Simulation summary

WC predicts that NaNCO [R3m, no. 160] (at 4 GPa) has a computed Eg (direct) of 4.716 eV.

HSE06@PBE gives LiZnF₃ [Pm3̄m, no. 221] a computed Eg (direct) of 7.638 eV.